First-principles data

Formula; Symmetry; System; Functional; Result
Zr5MnN6; C2/m, monoclinic; -; r2SCAN meta-GGA; "elastic constant (C44) 159 GPa; elastic constant (C55) 160 GPa; elastic constant (C66) 150 GPa; elastic constant (C15) -17.1 GPa; elastic constant (C25) 18.4 GPa; elastic constant (C35) 0.8 GPa"
Cd5SSe4; I4/mmm, tetragonal; -; BEEF-vdW; formation energy -0.50 eV/atom
PdCuSbS3; P212121, orthorhombic; Cu vacancy; DD-RSH-CAM; "transition level above valence band (0/-1) 0.03 eV; transition level below conduction band (0/-1) 1.40 eV"
InMnPd2; P4/mmm, tetragonal; -; r2SCAN meta-GGA; "plasma frequency 5.70 eV; rms Fermi velocity 7.41 ×10⁵ m/s; resistivity times mean free path 11.8 ×10⁻¹⁶ Ω m²; lowest plasma frequency 4.94 eV; highest plasma frequency 6.04 eV; resistivity times mean free path along best axis 10.7 ×10⁻¹⁶ Ω m²"
Li2ThBr2I4; C2/m; -; HSE06 hybrid DFT; calculated smallest direct gap 4.025 eV
Ba5TiN4F2; Amm2; -; r2SCAN meta-GGA; "field gradient Vzz (Ti) -0.32 ×10²¹ V/m²; field gradient's asymmetry (Ti) 0.71; quadrupole coupling size (Ti) 1.92 MHz; highest NQR line (Ti) 0.389 MHz; field gradient Vzz (F) 0.37 ×10²¹ V/m²; field gradient's asymmetry (F) 0.67"
ZrLaBaN3; P21/m, monoclinic; -; r2SCAN meta-GGA; "shear modulus 50.3 GPa; Young's modulus 130 GPa; Poisson ratio 0.30; density 6.41 g/cm³; hydrostatic bulk modulus 105 GPa; universal anisotropy index 0.93"
ThLa2; I4/mmm, tetragonal; -; r2SCAN meta-GGA; "width of hyperbolic range 0.00 eV; mean interband ε2 from 800 to 2500 nm 67"
Ga2RuNi9; P4/mmm, tetragonal; -; r2SCAN meta-GGA; "interband ε2 (0.5 eV) 54; interband ε2 (0.75 eV) 61; interband ε2 (1 eV) 55; interband ε2 (1.25 eV) 54; interband ε2 (1.5 eV) 45; interband ε2 (2 eV) 26"
Pt3La2Ge; R-3m, rhombohedral; -; r2SCAN meta-GGA; formation energy -1.05 eV/atom
Cu4Gd4Rb2S9; C2/m, monoclinic; -; r2SCAN meta-GGA; "bulk over shear modulus 1.68; longitudinal sound speed 4.43 km/s; transverse sound speed 2.55 km/s; mean sound speed 2.83 km/s; Debye temperature 300 K; minimum lattice thermal conductivity 0.67 W/(m K)"
Sr6CaHfB6O18; R-3, rhombohedral; -; r2SCAN meta-GGA; "energy above hull 0.0 meV/atom; cohesive energy 6.50 eV/atom; density 4.48 g/cm³; formation energy with spin-orbit coupling -3.139 eV/atom"